{"formula": "CrB-type HfPt", "xc": "r2SCAN", "entropy of lattice vibrations at 50 K [J/(mol K)]": 11.4, "entropy of lattice vibrations at 100 K [J/(mol K)]": 33.6, "entropy of lattice vibrations at 200 K [J/(mol K)]": 64.2, "entropy of lattice vibrations at 298 K [J/(mol K)]": 83.4, "entropy of lattice vibrations at 600 K [J/(mol K)]": 117.8, "entropy of lattice vibrations at 1000 K [J/(mol K)]": 143.0}
{"formula": "LaThCo4B4", "sg": "P4/mmm, No. 123", "case": "double counting: fixed, bands: r2scan, kelvin: 600", "xc": "r²SCAN+DMFT at 600 K with a fixed double counting", "proportion of states on the magnetic ions at the poorer edge of the DMFT band gap, defined as 0 if the gap is absent or set by a broad band [%]": 0.00, "electronic heat capacity coefficient by DMFT [mJ/(mol K²)]": 7}
{"formula": "TiV3Ga2C2", "sg": "P3m1", "xc": "r2SCAN", "E_above_hull [meV atom⁻¹]": 2, "cohesive energy Ec [eV/atom]": 5.60, "D(EF) [per eV per atom]": 0.44, "unrenormalized Sommerfeld coefficient γ0 [mJ/(mol K²)]": 8.24, "density ρ [g/cm3]": 6.21}
{"formula": "NiAg8", "sg": "I4/mmm, No. 139", "xc": "PBEsol+DMFT", "linear specific heat coefficient γ [mJ/(mol K²)]": 10.872}
{"formula": "LaScPt2Si2", "sg": "P-3m1, No. 164", "xc": "r2SCAN", "E_above_hull [meV atom⁻¹]": 9, "cohesive energy Ec [eV/atom]": 6.03, "D(EF) [per eV per atom]": 0.34, "unrenormalized Sommerfeld coefficient γ0 [mJ/(mol K²)]": 4.80, "density ρ [g/cm3]": 9.06, "ΔHf (incl. SOC) [eV/atom]": -1.244}
{"formula": "Sr4Pd", "sg": "I4/mmm, No. 139", "xc": "r²SCAN+rVV10", "E_above_hull [meV atom⁻¹]": 7, "cohesive energy Ec [eV/atom]": 2.71, "D(EF) [per eV per atom]": 0.72, "unrenormalized Sommerfeld coefficient γ0 [mJ/(mol K²)]": 8.55, "density ρ [g/cm3]": 3.35}
{"formula": "LaRh2Cu4", "sg": "I4/mmm, No. 139", "xc": "r2SCAN", "E_above_hull [meV atom⁻¹]": 111, "cohesive energy Ec [eV/atom]": 4.54, "D(EF) [per eV per atom]": 0.40, "unrenormalized Sommerfeld coefficient γ0 [mJ/(mol K²)]": 6.65, "density ρ [g/cm3]": 9.35}
{"formula": "defect chalcopyrite HgAl2Se4", "sg": "I-4, No. 82", "xc": "PET-OMAD-S (machine-learned potential)", "average linear CTE at 300 K [10⁻⁶/K]": 8.495, "Grüneisen constant γ at 300 K": 0.596, "CP(T = 300 K) [J/(mol K)]": 161.84, "absolute entropy at 298.15 K [J/(mol K)]": 258.09}